Simulation summary

| Formula | Symmetry | Method | Mean N-site bond distance (CN = 4) [Å] |
|---|---|---|---|
| Al2GaP2N | Cm | GGA-PBEsol | 1.981 |